First-principles data

We ran DFT (r2SCAN) on Ag2PbZrF8 [Pmmm] and found that its electron mass (along a) is 1.4 m_e, its electron mass (along c) is 1.6 m_e and its electron mass (along b) is 2.0 m_e. We ran DFT (r2SCAN) on TaO2(OH) [P1] and found that its electron mass (along [011]) is 0.49 m_e, its electron mass (along [110]) is 0.76 m_e and its electron mass (along [101]) is 13 m_e.